Task: estimate the r2SCAN+SOC result for PtCd2 (space group Fm-3m).
Answer: unit-cell volume 259.0 Å³ and number of formula units Z 4